DFT results

| formula | space group | system | theory | result |
|---|---|---|---|---|
| Mg3In2Ge3Te9 (0001) surface | #156 | - | r²SCAN+rVV10 | γ_surf 0.16 J/m2 |
| 2H-WS2 | P63/mmc | interstitial Fe | r²SCAN+rVV10 with HSE06 band edges | (+/0) defect level above the top of the valence band 0.87 eV; (+/0) defect level below the bottom of the conduction band 0.70 eV; (0/−) defect level above the top of the valence band 1.37 eV; (0/−) defect level below the bottom of the conduction band 0.21 eV; (−/2−) defect level above the top of the valence band 1.46 eV; (−/2−) defect level below the bottom of the conduction band 0.11 eV |